DFT results

vdW-DF3-opt2 predicts that BaScSe2 (space group R-3m) has a cell volume V (hexagonal axes) of 316.1 Å³ and a number of atoms in the cell of 12.
PET-OMat-S (machine-learned potential) predicts that zinc-blende InBi has a cell volume of 323.3 Å³ and a number of atoms in the cell of 8.
HSE03 predicts that TaWGe2 (space group Pm) has a volume of the conventional unit cell (4 atoms) of 66.00 Å³.
DFT-PBE predicts that Hf3Ru2N5 (space group Immm) has a volume of the unit cell (Z = 2) of 222.6 Å³.
DFT (r2SCAN) predicts that CoBe2 (space group I4/mmm) has a conventional cell volume of 49.80 Å³ and a number of atoms in the cell of 6.
rVV10 predicts that ordered ZrS0.5Se1.5 (space group C2/m) has a conventional cell volume (24 atoms) of 610.2 Å³.
PET-OMAD-S (machine-learned potential) gives fcc Ag a unit cell volume of 66.40 Å³, a number of atoms in the cell of 4 and a volume per atom of 16.60 Å³.
DFT (r2SCAN) gives CaCoIn4 (space group Pmma) a unit cell volume of 266.6 Å³, a number of formula units Z of 2 and a volume per atom of 22.22 Å³.